{"formula": "Tl6Se2S", "sg": "C2/m", "xc": "r2SCAN+rVV10", "6s orbital population per Tl atom (occupied states)": 1.7, "Tl 6s-band center vs. VBM (occupied states) [eV]": -5.18, "6p orbital population per Tl atom (occupied states)": 1.2, "4p orbital population per Se atom (occupied states)": 4.5, "Se 4p-band center vs. VBM (occupied states) [eV]": -2.34, "3p orbital population per S atom (occupied states)": 4.6}
{"formula": "cubic BaTiO3", "sg": "Pm-3m", "case": "holes", "xc": "HSE06 with spin–orbit coupling", "thermopower S with 1e+18 carriers/cm³ at 900 K [μV/K]": 865, "thermopower S with 1e+19 carriers/cm³ at 900 K [μV/K]": 667, "thermopower S with 1e+20 carriers/cm³ at 900 K [μV/K]": 468, "thermopower S with 1e+21 carriers/cm³ at 900 K [μV/K]": 272}
{"formula": "Be2Si5H10", "sg": "P-1", "xc": "r2SCAN with independent particles and HSE06's gap, where absorption reaches 1 per μm", "remark": "by direct transitions alone, 0.34 eV above the indirect gap", "absorption onset (α = 1 μm⁻¹) [eV]": 3.54}
{"formula": "TiWB2", "sg": "Amm2", "xc": "DFT-r2SCAN", "shear modulus [GPa]": 240, "E-modulus [GPa]": 565}
{"formula": "Sr2Rh3Si", "sg": "R-3m", "xc": "DFT-r2SCAN", "closest Rh–Si contact distance [Å]": 2.58, "closest Sr–Rh contact distance [Å]": 2.95}
{"formula": "KSrCoH6", "sg": "F-43m", "xc": "DFT-r2SCAN", "formation energy relative to the convex hull [meV per atom]": 0.0, "E_coh [eV per atom]": 2.84, "density [g/cm3]": 2.97}
{"formula": "Ti6ON2", "sg": "P-31m", "xc": "DFT-r2SCAN", "calculated E_gap [eV]": 0.00}
{"formula": "Ta4GeSi7", "sg": "P4mm", "xc": "MACE-MPA-0 (machine-learned potential)", "frequency of the lowest Γ-point optical mode (negative values denote imaginary frequencies) [cm-1]": 97.00}